DFT results

[DFT (r2SCAN)] Sr2HfZrP4 (Imma): unit cell volume = 725.5 Å³, number of formula units Z = 4
[DFT (r2SCAN)] Sc6Zr2O (scandium zirconium oxide) (C2/m): unit cell volume = 383.9 Å³, number of atoms in the cell = 18, volume per atom = 21.33 Å³
[DFT (PBE)] TiVF6Cl2 (Fm-3m): unit cell volume = 525.5 Å³, number of formula units Z = 4
[DFT (r2SCAN)] Ni-Ag compound Ni2Ag5 (C2/m): unit cell volume (14 atoms) = 214.0 Å³
[r2SCAN+D3(BJ)] Ta2Nb3C2N3 (P-6m2): unit cell volume = 109.8 Å³, number of atoms in the cell = 10, volume per atom = 10.98 Å³
[DFT (PBEsol)] Ni-Fe compound Ni3Fe (I4/mmm): unit cell volume = 84.74 Å³, number of formula units Z = 2
[DFT (r2SCAN)] CaMn3N3 (P21/m): unit cell volume = 162.0 Å³, number of atoms in the cell = 14
[DFT (r2SCAN)] Pd7Sb (palladium antimonide) (Fm-3m): unit cell volume = 498.1 Å³, number of atoms in the cell = 32
[DFT (PBEsol)] Sc6YN7 (scandium yttrium nitride) (R-3m): unit cell volume (hexagonal axes) = 486.0 Å³, number of atoms in the cell = 42, volume per atom = 11.57 Å³
[r2SCAN+rVV10] CsTlY2Te4 (cesium thallium yttrium telluride) (P2/m): unit cell volume (8 atoms) = 293.4 Å³
[hybrid DFT (HSE06)] Nb-Fe compound Nb5Fe (P4/mmm): unit cell volume = 102.4 Å³, number of formula units Z = 1, volume per atom = 17.06 Å³
[r2SCAN0] Ru2VSi (ruthenium vanadium silicide) (Fm-3m): unit cell volume (16 atoms) = 201.9 Å³
[BKS (force field)] moganite (silica) (remark: doubtful): unit cell volume (Z = 12) = 436.2 Å³, volume per atom = 12.12 Å³
[DFT (r2SCAN)] Zr-Co-Ir-Bi compound Zr2CoIrBi2 (Pm): unit cell volume (Z = 4) = 505.4 Å³
[DFT (r2SCAN)] ScAlN2 (scandium aluminum nitride) (P3m1): unit cell volume = 49.39 Å³, number of formula units Z = 1
[r2SCAN+U] MnGa2O4 (Fd-3m): unit cell volume (Z = 8) = 604.2 Å³
[hybrid DFT (HSE06)] MgTa2S4 (magnesium tantalum sulfide) (Pnnm): unit cell volume = 247.5 Å³, number of atoms in the cell = 14
[hybrid DFT (HSE06)] NaSr7Ti6Ir2O24 (P1): unit cell volume = 472.0 Å³, number of atoms in the cell = 40
[DFT (r2SCAN)] Mg8Cu2Al4Si7 (magnesium copper aluminum silicide) (Pm): unit cell volume (21 atoms) = 371.1 Å³
[HSE06+D3(BJ)] Nb3Te5Se (Cm): unit cell volume = 425.0 Å³, number of formula units Z = 2
[DFT (r2SCAN)] CuTe (F-43m): unit cell volume (8 atoms) = 199.2 Å³, volume per atom = 24.90 Å³
[DFT (PBE)] HfZrTiWSi8 (P2): unit cell volume (12 atoms) = 181.2 Å³
[DFT (PBEsol)] Hg3SeTe2 (Cc): unit cell volume = 783.5 Å³, number of formula units Z = 4, volume per atom = 32.65 Å³
[DFT (r2SCAN)] Sc8CoZn2 (C2/m): unit cell volume = 455.8 Å³, number of atoms in the cell = 22
[DFT (r2SCAN)] Cs4PtO4 (cesium platinum oxide) (C2/m): unit cell volume = 439.6 Å³, number of formula units Z = 2
[r2SCAN+D3] AgYTe2 (silver yttrium telluride) (R3m): unit cell volume (hexagonal axes, Z = 3) = 379.9 Å³, volume per atom = 31.66 Å³
[r2SCAN+D4] Mg3HgZn2S2Se4 (P1): unit cell volume = 288.5 Å³, number of formula units Z = 1
[DFT (r2SCAN)] CsRbCuP (cesium rubidium copper phosphide) (Ama2): unit cell volume (16 atoms) = 501.1 Å³
[DFT (r2SCAN)] Y-Ru-Mg compound Y2RuMg (P4/mmm): unit cell volume = 96.90 Å³, number of atoms in the cell = 4
[r2SCAN+rVV10] Ba-Pb-Sn compound BaPbSn (Pnma): unit cell volume = 881.0 Å³, number of atoms in the cell = 24, volume per atom = 36.71 Å³
[DFT (r2SCAN)] Sr-Mg-Zn compound SrMg11Zn (C2/m): unit cell volume = 619.1 Å³, number of formula units Z = 2, volume per atom = 23.81 Å³
[DFT (PBEsol)] V3Se (vanadium selenide) (I-42m): unit cell volume = 427.0 Å³, number of atoms in the cell = 32